We ran PET-OMAD-S (machine-learned potential) on BaAuZn2 (R3m) and found that its shear modulus (Hill average) is 16.44 GPa, its Young's modulus (Hill average) is 44.30 GPa, its elastic constant C11 is 91.80 GPa, its elastic constant C12 is 47.63 GPa, its elastic constant C13 is 24.89 GPa and its elastic constant C33 is 68.25 GPa.